LiEuSn (space group P-6m2) by r2SCAN, quasi-harmonic to first order -> r2SCAN-calculated average linear thermal expansivity at T = 300 K 17.3 ppm/°C, average linear thermal expansion coefficient from 300 to 1000 K calculated with r2SCAN 17.8 ppm/°C, thermodynamic Gruneisen parameter γ_th at T = 300 K from the r2SCAN meta-GGA 1.17, (∂P/∂T)_V at 300 K (r2SCAN) 1.75 MPa/K